{"compound": "Sc4MgMn", "space_group": "F-43m", "system": "element: Mn", "method": "r2SCAN meta-GGA", "field gradient Vzz at Mn [10²¹ V/m²]": 1.81, "asymmetry η of the gradient at Mn": 0.00, "quadrupole coupling of ⁵⁵Mn [MHz]": 14.45, "frequency of ⁵⁵Mn's highest NQR line [MHz]": 4.34}